Calculations on Li2CoFeO4 (C2/c, No. 15) with r2SCAN+U shifted to the HSE06 gap yield a refractive index at 589 nm of 2.39. Calculations on ZrCo2Sb (P63/mmc, No. 194) with PET-OMat-S (machine-learned potential) (remark: without LO-TO splitting) yield a highest zone-center phonon frequency of 241 cm-1. With r2SCAN shifted to the HSE06 gap, we obtain for SrSmCuSe2S (Cmcm, No. 63) a refractive index at long wavelengths of 2.55, an electronic permittivity of 6.49, a refractive index at 589 nm of 2.76, a birefringence at long wavelengths of 0.072, a birefringence at 589 nm of 0.079 and an onset of direct absorption at 1 per μm of 2.54 eV. With HSE06, we obtain for SrCe2Se4 (I-42d, No. 122) a calculated band gap of 2.7 eV. Calculations on Ni6Al2B (Fm-3m, No. 225) with r2SCAN yield an interband ε2 (3 eV) of 8.4 and an interband ε2 (5 eV) of 7.0. Calculations on C28H32Cl2MnN8O2 (P-1, No. 2) with r2SCAN+rVV10 yield a mean Bader charge (N) of -1.33 e, a mean Bader charge (H) of 0.16 e, a mean Bader charge (Mn) of 1.55 e, a mean Bader charge (C) of 0.29 e, a mean Bader charge (O) of -1.27 e and a mean Bader charge (Cl) of -0.79 e. Calculations on BaRuInGa2 (P4/mmm, No. 123) with r2SCAN (remark: metallic, and in good metals electrons carry most of the heat) yield a bulk over shear modulus of 1.85, a longitudinal sound speed of 4.40 km/s, a transverse sound speed of 2.46 km/s, a mean sound speed of 2.74 km/s, a Debye temperature of 282 K and a minimum lattice thermal conductivity of 0.62 W/(m K). Calculations on (CH3NH3)2AgRuCl6 (P-1, No. 2) with r2SCAN+rVV10 yield an energy above hull of 34 meV/atom, a cohesive energy of 3.52 eV/atom and a density of 2.78 g/cm³. With r2SCAN+SOC, we obtain for W2Ru3Al3 (Amm2, No. 38) a volume of 14 Å³/atom. With r2SCAN, we obtain for CaCoRu2B2 (Cmmm) (remark: metallic, and in good metals electrons carry most of the heat) a bulk over shear modulus of 1.90, a longitudinal sound speed of 6.52 km/s, a transverse sound speed of 3.62 km/s, a mean sound speed of 4.04 km/s, a Debye temperature of 517 K and a minimum lattice thermal conductivity of 1.4 W/(m K). With r2SCAN, we obtain for NaRe2O2F6 (C2/m, No. 12) a states at the Fermi level of 0.20 per eV per atom. With r2SCAN+rVV10, we obtain for GdUH2I4 (P-6m2) an other spins edge below the valence band top of 2.21 eV and an other spins edge above the conduction band bottom of 0.14 eV. With r2SCAN+rVV10, we obtain for CsPuSnCl6 (C2, No. 5) a calculated least direct gap of 1.13 eV and a calculated band gap with spin-orbit coupling of 0.98 eV. With r2SCAN, we obtain for a (10-11) slab of MgGeF6 (R-3, No. 148) (top layer a half-occupied layer of Mg, then F, from the bulk band edges) a surface ionization energy of 11.2 eV. Calculations on Sc2Ru2Al (Immm, No. 71) with r2SCAN yield an absorption of a small sphere in water (400 to 700 nm) of 14 μm²/μm³ and an absorption of a small sphere in water (700 to 1350 nm) of 4.6 μm²/μm³. Calculations on marcasite-type OsP2 (at 300 K) with r2SCAN yield a lattice thermal conductivity (a) of 39 W/(m K), a lattice thermal conductivity (b) of 40 W/(m K) and a lattice thermal conductivity (c) of 38 W/(m K). Calculations on Ag2Cu2CrTe4 (C2/m, No. 12) with r2SCAN yield a net magnetic moment of 0.3 μB/atom. With r2SCAN+rVV10, we obtain for ZrSnSe2 (R-3m, No. 166) an electrons per atom (filled shells, Zr 4d) of 2.9, an electrons per atom (filled shells, Sn 5s) of 1.8, a band centre from the Fermi level (filled shells, Sn 5s) of -6.55 eV, an electrons per atom (filled shells, Sn 5p) of 2.1, a band centre from the Fermi level (filled shells, Sn 5p) of -2.69 eV and an electrons per atom (filled shells, Se 4p) of 4.5. Calculations on LuAg3Br6 (R-3m, No. 166) with r2SCAN+rVV10 yield a density of 5.00 g/cm³, an energy above competing phases of 129 meV/atom and a cohesive energy of 3.26 eV/atom. Calculations on LiNbO3-type MnSnO3 with r2SCAN+U yield a mean phonon frequency (Mn) of 195 cm-1, a mean phonon frequency (Sn) of 210 cm-1 and a mean phonon frequency (O) of 428 cm-1. With r2SCAN, we obtain for the (10-10) surface of AlB2-type TiB2 (P6/mmm) (ending in half a plane of Ti over B) an outer atoms move out from slab middle (Ti) of -0.13 Å. Calculations on glassy Ta0.6La0.24Al0.16Ox with r2SCAN+rVV10 (remark: a learned potential made the glass) yield a harmonic heat capacity (100 K) of 0.138 J/(g K), a harmonic heat capacity (150 K) of 0.202 J/(g K), a harmonic heat capacity (200 K) of 0.252 J/(g K), a harmonic heat capacity (250 K) of 0.290 J/(g K), a harmonic heat capacity (300 K) of 0.319 J/(g K) and a harmonic heat capacity (400 K) of 0.357 J/(g K). With r2SCAN with HSE06 band edges, we obtain for sulfur on the bismuth site (SBi) in Bi3In5S12 (C2/m, No. 12) (site 4i at 0.32 0 0.77) (remark: further charges may be stable) a transition level above valence band (+1/-1) of 1.26 eV and a transition level below conduction band (+1/-1) of 0.83 eV. With r2SCAN, we obtain for CoAl5 (Pmma, No. 51) a volume of 15 Å³/atom.